Computed values

| Compound | Space group | Theory | Calculated band gap [eV] |
|---|---|---|---|
| ScHfRuPt | No. 216 | PBEsol+DMFT | 0.00 |